Calculated properties

Calculations on Ho2O2S in P-3m1 with r2SCAN (remark: 4f levels left out) yield an E_above_hull of 0.0 meV atom⁻¹ and a ρ of 8.15 g/cm3. In experiments on it, the density is 8.02 g/cm³ (X-ray).
With rev-vdW-DF2, we obtain for AuSCl in P1̄ a magnetization M of 0.00 Bohr magnetons per atom.
Calculations on AlRb₃H₆ in Fm3̄m with r2SCAN yield an E_above_hull of 10 meV atom⁻¹, a cohesive energy (E_coh) of 2.27 eV atom⁻¹ and a ρ of 2.82 g/cm3.
Calculations on amorphous Hf77Al15Zr8 oxynitride with 22% N with r²SCAN+rVV10 (remark: a learned potential made the glass) yield a mass density of 8.71 g/cm3.
Calculations on Zr₂SSeTe₂ in P3m1 with rMS-RPBEl yield a calculated VBM–CBM gap of 0.00 eV.
Calculations on Zr₂Hf₂C₃ in C2/m with r2SCAN yield a SC transition temperature (mu star = 0.10) of 0.35 K and a SC transition temperature (mu star = 0.16) of 0.00 K.
Calculations on C₉H₅N in P1̄ (at 1 GPa) with r²SCAN+D3(BJ) (remark: doubtful) yield an average electron effective mass of 2.36 mₑ.
With r²SCAN+rVV10, we obtain for C11H12N2O2 in P-1 a C 2p orbital occupancy per atom of 2.8, a C 2p-band center vs. VBM (occupied states) of -4.56 eV, a H 1s orbital occupancy per atom of 0.7, a H 1s-band center vs. VBM (occupied states) of -5.05 eV, an O 2p orbital occupancy per atom of 4.4 and an O 2p-band center vs. VBM (occupied states) of -4.33 eV.